First-principles data

* Cl in an interstitial position at the interface of a C54-phase TiSi2(010) film with Si(001), 1.35×10¹⁴ per cm²: r²SCAN (remark: another sort of site lies lower; a lone dopant may differ; an idealized interface; this method failed its lab check) Δφ_Bn, doped minus clean interface -0.05 eV
* F_i at the C49-TiSi2(010)/Si(001) interface, 1.69×10¹⁴ per cm²: HSE (remark: another sort of site lies lower; this method puts another site lower; a lone dopant may differ; an idealized interface; the same calculation in r2SCAN failed its lab check) Δφ_Bn, doped minus clean interface 0.07 eV
* Ti dopant on the interfacial Ni site of the NiGe(010)/Ge(001) contact, 0.78×10¹⁴ per cm²: r²SCAN (remark: the Fermi level reaches a band edge; an idealized interface; this method failed its lab check) Δφ_Bn, doped minus clean interface -0.01 eV
* boron replacing silicon at the interface of C54 TiSi2(311) on Si(111), 1.3×10¹⁴ per cm²: r²SCAN (remark: another sort of site lies lower; a nearly equal site gives another shift; a lone dopant may differ; an idealized interface; this method failed its lab check) Δφ_Bn, doped minus clean interface 0.12 eV